Calculated properties

DFT-r2SCAN run on YbUO2N in Pnma finished: cell volume (Z = 4) = 288.2 Å³
GFN1-xTB (tight binding) run on CoNiSi₄ in R3̄m, No. 166 finished: cell volume (hexagonal axes, 36 atoms) = 511.6 Å³, volume per atom = 14.21 Å³
SCAN+rVV10 run on Ge₂Si₅C in Amm2, No. 38 finished: cell volume (Z = 2) = 287.5 Å³, volume per atom = 17.97 Å³
HSE06+D3(BJ) run on YFClI in R3m, No. 160 finished: cell volume (hexagonal axes) = 283.3 Å³, number of atoms in the cell = 12, volume per atom = 23.61 Å³